First-principles data

Ba3K2Br8 (Cmmm) by r²SCAN+rVV10 -> mh* along b 0.80 m0, effective mass of holes in the c direction 3.0 m0, mh* along a 3.9 m0